Calculated properties

We ran DFT (r2SCAN) on monoclinic LaAm5N6 (space group No. 12) and found that its conventional cell volume is 385.7 Å³ and its number of formula units Z is 2. We ran DFT-PBE on cubic LaPb3 (space group No. 221) and found that its conventional cell volume (Z = 1) is 123.3 Å³. We ran vdW-DF3-opt1 on tetragonal ordered Au2Te0.5Se0.5 (space group No. 99) and found that its conventional cell volume (6 atoms) is 148.6 Å³ and its volume per atom is 24.77 Å³. When rhombohedral PbAl2SnO6 (space group No. 155) is calculated with DFT (r2SCAN), the conventional cell volume (hexagonal axes) is 319.7 Å³, the number of atoms in the cell is 30 and the volume per atom is 10.66 Å³. When Zr6CB5 (space group P4/mmm) is calculated with DFT-PBEsol, the conventional cell volume (12 atoms) is 168.7 Å³ and the volume per atom is 14.06 Å³. We ran DFT (r2SCAN) on monoclinic ordered SrNa2Se1.5S0.5 (space group No. 8) and found that its conventional cell volume (20 atoms) is 537.4 Å³. When quadruple perovskite CaCu3Mn4O12 (space group Im-3) is calculated with DFT (r2SCAN), the conventional cell volume is 370.4 Å³ and the number of atoms in the cell is 40. We ran DFT-PBE on fcc tungsten and found that its conventional cell volume (4 atoms) is 65.71 Å³ and its volume per atom is 16.43 Å³. When orthorhombic TiTaSi4 (space group No. 22) is calculated with DFT-PBE, the conventional cell volume is 346.9 Å³ and the number of formula units Z is 4. We ran HISS+SOC on tetragonal CdIn2GeAs4 (space group No. 121) and found that its conventional cell volume (16 atoms) is 421.1 Å³ and its volume per atom is 26.32 Å³. When monoclinic ordered Hf0.5Ti0.5Se1.5S0.5 (space group No. 5) is calculated with rVV10, the conventional cell volume is 564.6 Å³, the number of atoms in the cell is 24 and the volume per atom is 23.52 Å³. When tetragonal AgIn3N2Se2 (space group No. 115) is calculated with DFT (r2SCAN), the conventional cell volume (Z = 1) is 167.8 Å³ and the volume per atom is 20.97 Å³. When Mg6YSc3Co4 (space group Cm) is calculated with r²SCAN+rVV10, the conventional cell volume is 546.2 Å³, the number of atoms in the cell is 28 and the volume per atom is 19.51 Å³. We ran r²SCAN+rVV10 on Ta10Te5Se13 (space group Cm) and found that its conventional cell volume is 1238 Å³, its number of formula units Z is 2 and its volume per atom is 22.10 Å³. When tetragonal YCoBN (space group No. 129) is calculated with r²SCAN+rVV10, the conventional cell volume is 88.94 Å³ and the number of atoms in the cell is 8. We ran r²SCAN+U on orthorhombic ZnNi6O8 (space group No. 65) and found that its conventional cell volume is 288.0 Å³ and its number of atoms in the cell is 30.